Within WC, CaMg5Se6 (C2/m) is found to have a cell volume (24 atoms) of 515.6 Å³.

Within r2SCAN meta-GGA, zircon ScVO4 is found to have a cell volume of 281.2 Å³, a number of formula units Z of 4 and a volume per atom of 11.72 Å³.

Within DFT (PBEsol), VB2 (R-3m) is found to have a cell volume (hexagonal axes, 18 atoms) of 148.1 Å³.

Within vdW-DF3-opt1, NaRb2TlF6 (R-3) is found to have a cell volume (hexagonal axes) of 504.9 Å³ and a number of atoms in the cell of 30.

Within r2SCAN meta-GGA, PtIn4 (Pm-3m) is found to have a cell volume of 139.2 Å³, a number of atoms in the cell of 5 and a volume per atom of 27.84 Å³.

PdPtGe (P4/nmm) was studied in r2SCAN meta-GGA, where its cell volume equals 95.29 Å³, its number of atoms in the cell equals 6 and its volume per atom equals 15.88 Å³.

Within MACE-MPA-0 (machine-learned potential), MgTiS3 (P1) is found to have a cell volume of 201.7 Å³, a number of formula units Z of 2 and a volume per atom of 20.17 Å³.

Ge3N4 (I-43d) was studied in DFT (PBE), where its cell volume equals 324.8 Å³ and its number of formula units Z equals 4.

NiPdPtZn (I-4m2) was studied in r2SCAN meta-GGA, where its cell volume equals 108.3 Å³ and its number of formula units Z equals 2.

Mg3Sb2 (P-3m1) was studied in rSCAN, where its cell volume equals 131.0 Å³ and its number of formula units Z equals 1.

Within r2SCAN+U, Li8Mn2Fe2O11 (P1) is found to have a cell volume (23 atoms) of 210.0 Å³ and a volume per atom of 9.130 Å³.

Ba3Au2Sn3 (Cmcm) was studied in r2SCAN meta-GGA, where its cell volume (32 atoms) equals 1079 Å³.